Calculated properties

With PET-OMat-S (machine-learned potential), we obtain for MoPt2S4Te2 (space group C2/m) a conventional cell volume (Z = 2) of 431.0 Å³. With r2SCAN+U, we obtain for NiMnAc2O6 (space group R-3) a conventional cell volume (hexagonal axes, Z = 3) of 364.5 Å³ and a volume per atom of 12.15 Å³. With HSE06, we obtain for YRu₂Li₃ (space group P6/mmm) a conventional cell volume of 98.10 Å³ and a number of formula units Z of 1. With SevenNet-0 (machine-learned potential), we obtain for MnNiO₂ (space group Cmmm) a conventional cell volume (16 atoms) of 167.8 Å³. With PBEsol, we obtain for Zr5In3 (space group Cmmm) a conventional cell volume (16 atoms) of 343.7 Å³ and a volume per atom of 21.48 Å³. With r2SCAN+rVV10, we obtain for MgIn₂Te₃ (space group Cmcm) a conventional cell volume (24 atoms) of 756.7 Å³ and a volume per atom of 31.53 Å³. With r2SCAN+rVV10, we obtain for skutterudite Sn₃Ir₂Te₃ (space group R3̄) a conventional cell volume (hexagonal axes, Z = 12) of 2464 Å³. With vdW-DF2, we obtain for AgNCO (space group Cmcm) (remark: doubtful: it relaxed to a cell whose proportions differ from the given one's by over 8%) a conventional cell volume (16 atoms) of 268.5 Å³ and a volume per atom of 16.78 Å³. Calculations on Ti₂CoIrRh₂ (space group P2/c) with MACE-MPA-0 (machine-learned potential) yield a conventional cell volume (Z = 4) of 337.4 Å³ and a volume per atom of 14.06 Å³. With LDA, we obtain for GeSnSi₂O₈ (space group Immm) a conventional cell volume (24 atoms) of 218.2 Å³. With HSE06+D3, we obtain for Bi₃Al₃Mo₂Se₁₃ (space group P312) a conventional cell volume of 1019 Å³, a number of formula units Z of 2 and a volume per atom of 24.26 Å³. Calculations on PdCoNiRhO₆ (space group R3) with PBEsol yield a conventional cell volume (hexagonal axes, 30 atoms) of 291.5 Å³. With r²SCAN, we obtain for Lu₄Ta₂O₁₁ (space group Cm) a conventional cell volume of 409.0 Å³ and a number of atoms in the cell of 34. With PBEsol, we obtain for Cd₇Sn₃ (space group C2/m) a conventional cell volume (20 atoms) of 458.1 Å³ and a volume per atom of 22.91 Å³. Calculations on Sb₂O₃ (space group P6₃mc) with r²SCAN yield a conventional cell volume of 276.0 Å³ and a number of atoms in the cell of 20. Calculations on Ba2LaO3 (space group C2/m) with r²SCAN yield a conventional cell volume (Z = 2) of 234.4 Å³. With HSE06+D3, we obtain for CrCl2 (space group Pnnm) (remark: D3 may have made this false) a conventional cell volume of 130.9 Å³ and a number of formula units Z of 2. Calculations on ordered TiGe₀.₅Si₁.₅ (space group P2/c) with PET-OMat-S (machine-learned potential) yield a conventional cell volume (12 atoms) of 175.8 Å³. Calculations on Ni₂Mo₃O₈ (space group P6₃mc) with r2SCAN+rVV10 yield a conventional cell volume (Z = 2) of 278.7 Å³ and a volume per atom of 10.72 Å³. Calculations on Ca₂ScBiO₆ (space group Fm3̄m) with MACE-MPA-0 (machine-learned potential) yield a conventional cell volume (Z = 4) of 568.0 Å³. With vdW-DF-cx, we obtain for Mo₂CF₂ (space group P3̄m1) a conventional cell volume of 61.35 Å³ and a number of atoms in the cell of 5. Calculations on TiNbMo₃Al (space group Amm2) with HSE06 yield a conventional cell volume (Z = 2) of 188.2 Å³. With PET-MAD-S 1.6 (machine-learned potential), we obtain for Sn2GeSe3 (space group P-3m1) a conventional cell volume of 154.2 Å³ and a number of atoms in the cell of 6. Calculations on NbTi₂RuN₄ (space group P3m1) with SOGGA yield a conventional cell volume of 78.11 Å³ and a number of atoms in the cell of 8.